Computed values

PdPt<sub>2</sub>Ga<sub>2</sub> (space group C2/m)
functional: r2SCAN
magnitude of C<sub>Q</sub>(Ga): 19.0 MHz
highest nuclear quadrupole resonance frequency of gallium: 10.5 MHz